Simulation summary

| Compound | Symmetry | Theory | Remark | Magnetic moment per formula unit [μB] |
|---|---|---|---|---|
| Ag2MnTiF8 | I-4 | PBE+U | another spin order may be lower | 5.00 |
| orthorhombic CrTi2N3 | Immm, orthorhombic | PBEsol | - | 1.85 |
| orthorhombic FeTeO3 | Pnma, orthorhombic | r2SCAN+U | - | 0.00 |
| NiTeO4 | Imma | HISS | not the ground state | 2.00 |
| VCrB4 | I-4m2 | r2SCAN | - | 0.00 |
| tetragonal PdCuO2 | I4_1/amd, tetragonal | r2SCAN+U | - | 0.00 |
| orthorhombic ReSr3N4 | Fmm2, orthorhombic | r2SCAN | - | 0.00 |
| monoclinic LiSi3N4 | Cm, monoclinic | r2SCAN | - | 0.00 |
| triclinic Nb2AgF12 | P-1, triclinic | r2SCAN+rVV10 | - | 1.00 |
| tetragonal In2IrCoLa6 | I4/mmm, tetragonal | r2SCAN | - | 0.00 |
| Li3SF | Pm-3m | r2SCAN | - | 0.00 |
| orthorhombic HgCs2SiSe4 | Fddd, orthorhombic | r2SCAN | - | 0.00 |
| KBiTi2O6 | R3 | HSE06 | - | 0.00 |
| rhombohedral PbTeI6 | R3, rhombohedral | rev-vdW-DF2 | - | 0.00 |
| monoclinic NiNb3O8 | Cm, monoclinic | rev-vdW-DF2+U | another spin order may be lower | 2.00 |
| tetragonal CaSr3Cl4F4 | P4mm, tetragonal | HSE06 | - | 0.00 |
| cubic Cr2Al3Y3O12 | Ia-3d, cubic | r2SCAN | the magnetic order is undecided | 6.0 |
| rhombohedral TiScC2 | R-3m, rhombohedral | r2SCAN | - | 0.00 |
| cubic AuTlTe | P2_13, cubic | r2SCAN | - | 0.00 |
| tetragonal FeCuOTe | P4/nmm, tetragonal | SCAN | another spin order may be lower | 4.23 |
| monoclinic VFeSi2O6 | P2_1/c, monoclinic | r2SCAN+U | - | 0.00 |
| triclinic AlGaSiO5 | P-1, triclinic | r2SCAN | - | 0.00 |
| tetragonal CoFeMn2 | I-4m2, tetragonal | PBEsol | doubtful; another spin order may be lower | 0.55 |
| TiNiO3 | R3c | PBEsol | not the ground state | 2.0 |